{"formula": "Al6PAs5", "sg": "P-4m2", "xc": "PET-MAD-S 1.6 (machine-learned potential)", "volume of the conventional unit cell (Z = 1) [Å³]": 270.1}